Simulation summary

[DFT (r2SCAN)] Zn2SnSiN4 in Pmn21: upper bound on the polarization switching barrier = 308 meV atom⁻¹, intrinsic coercive field Ec (upper bound) = 52.8 MV/cm, E_nonpolar − E_polar = 308 meV atom⁻¹